Simulation summary

compound  symmetry  functional  cell volume (12 atoms) [Å³]  volume per atom [Å³]
Rh₂Te  Pnma  DFT-PBE  206.3  17.19